Computed values

- InGaMgO4 [R3m]: revTPSS unit cell volume (hexagonal axes, Z = 3) 248.9 Å³, volume per atom 11.85 Å³
- IrTi7 [Fm-3m]: DFT (r2SCAN) unit cell volume 529.1 Å³, number of formula units Z 4
- AlPO4 [Cmcm]: DFT (r2SCAN) volume of the unit cell (Z = 4) 231.8 Å³, volume per atom 9.660 Å³
- AgCuRu [P3m1]: PET-OMat-S (machine-learned potential) cell volume (3 atoms) 43.39 Å³
- Ge2As2Te5 [P-3m1]: DFT (LDA) unit cell volume (Z = 1) 235.0 Å³
- LiScCl4 [P2/m]: r2SCAN+rVV10 volume of the conventional unit cell 134.4 Å³, number of formula units Z 1
- KLi2P [R3m]: B3LYP volume of the conventional unit cell (hexagonal axes) 288.3 Å³, number of formula units Z 3
- PrH3 [Imm2]: DFT (r2SCAN) unit cell volume (24 atoms) 252.5 Å³
- cristobalite-type GeO2 [P41212]: DFT-PBEsol unit cell volume 176.9 Å³, number of formula units Z 4, volume per atom 14.75 Å³
- Ga5AlN2As4 [P3m1]: PET-MAD-S 1.6 (machine-learned potential) unit cell volume 224.6 Å³, number of atoms in the cell 12
- TlGeI3 [Pm-3m]: PET-OMat-S (machine-learned potential) unit cell volume (5 atoms) 207.8 Å³
- rock-salt BN: rVV10 conventional cell volume (8 atoms) 44.33 Å³